* MgK2ZnH5F (I4mm): r2SCAN+D4 (remark: doubtful: the cell and its end members may not have kept one structure) energy relative to the composition-weighted average of MgK2ZnF6 and MgK2ZnH6 in their Fm-3m forms -7.296 meV per atom